Simulation summary

HSE06 run on scandium carbodiimide in R-3c finished: net magnetic moment = 0.00 μB/formula unit
r2SCANh run on SrCaHf2Ta4O12 in P21/m finished: total magnetic moment = 0.00 μB/formula unit
r2SCAN+rVV10 run on AgF in Pm-3m finished: total spin moment = 0.00 μB per formula unit
HSE06 run on ZrFe4Au in F-43m finished: net moment = 10.1 μB/formula unit
r²SCAN run on MnCo2Ga4 in R-3m finished: net magnetic moment = 0.00 μB per formula unit
r²SCAN run on α-zirconium nitride bromide finished: magnetic moment = 0.00 μB per formula unit
r²SCAN run on KZnGa2P3 in Ama2 finished: total magnetic moment = 0.00 μB per formula unit
revTPSS run on Fe3ZnN in Pm-3m (remark: the magnetic order is undecided) finished: net moment per formula unit = 6.03 μB
DD-PBE0 run on LiOsF6 in P312 (remark: another spin order may be lower) finished: total spin moment = 3.00 μB/formula unit
r2SCAN+rVV10 run on FGT in P63/mmc finished: total spin moment = 6.95 μB per formula unit
r²SCAN run on YbNiAl2 in Cmcm finished: magnetic moment per formula unit = 0.29 μB
r2SCAN+rVV10 run on Cu2NiWS5 in C2 finished: total magnetic moment = 0.00 μB/formula unit
PBEsol run on Mn6Si in R-3m (remark: another spin order may be lower) finished: total magnetic moment per formula unit = 4.77 μB
r²SCAN run on Li2FeMn3O8 in R-3m (remark: another spin order may be lower) finished: total spin moment per formula unit = 14.76 μB
r²SCAN run on Ti2ReAl in Pmma finished: total magnetic moment = 0.00 μB per formula unit
r²SCAN run on MnRh2Pb4 in P4/mmm (remark: not the ground state) finished: net magnetic moment = 0.00 μB/formula unit
r²SCAN run on YThO3I in P-3m1 finished: magnetic moment per formula unit = 0.00 μB
r2SCAN+U run on LiCo2VO6 in Cmc21 finished: total magnetic moment = 0.00 μB per formula unit
r²SCAN run on Mo3C2 in R-3c finished: net moment = 0.00 μB/formula unit
r²SCAN run on TlSr2MoReTcO12 in C2/c finished: net moment per formula unit = 0.00 μB
PBE run on double perovskite Ba2CoMoO6 (remark: other calculations of this phase find no net moment) finished: magnetic moment = 3.0 μB per formula unit
r2SCAN+U run on Mg4CoFe10O20 in C2/c finished: magnetic moment = 3.00 μB/formula unit
r²SCAN run on 1201-type TlSr2CoO5 (remark: the magnetic order is undecided) finished: total spin moment = 3.0 μB/formula unit
r²SCAN run on Zr2Ti4Co3N3 in C2/c finished: total spin moment per formula unit = 0.00 μB
r2SCAN+rVV10 run on MgSc2HfTe6 in I41/amd finished: magnetic moment = 0.00 μB/formula unit
r²SCAN run on TbNiAl2 in Cmcm (remark: 4f moments left out) finished: net moment per formula unit = 0.00 μB
MS1 run on VPbGe in P3112 (remark: another spin order may be lower) finished: magnetic moment = 1.00 μB per formula unit
r²SCAN run on rosiaite (lead metaantimonate) finished: magnetic moment = 0.00 μB/formula unit
r²SCAN run on FeIr3Al2 in P-3m1 finished: magnetic moment per formula unit = 4.43 μB
HSE06 run on Mg3HfCo8 in P3m1 finished: magnetic moment = 13.05 μB/formula unit
r²SCAN run on Lu6TeO12 in R-3 finished: magnetic moment = 0.00 μB/formula unit
r2SCAN+rVV10 run on Ag2In2TeS3 in C2 finished: total magnetic moment = 0.00 μB/formula unit